Computed values

Formula	Space group	Theory	Energy above the hull (EAH) [meV/atom]	N(EF) [per eV per atom]	Band-structure Sommerfeld coefficient γ_band [mJ/(mol K²)]	Volumetric mass density [g/cc]
VNiP	P-62m, no. 189	DFT-r2SCAN	18	0.73	5.16	6.64